DFT results

SrCa2Zn2 (Cmmm) | HISS | volume of the unit cell 332.2 Å³ | number of formula units Z 2
sphalerite-type CdTe | PET-OMat-S+D3(BJ) (machine-learned potential) | volume of the unit cell 277.8 Å³ | number of atoms in the cell 8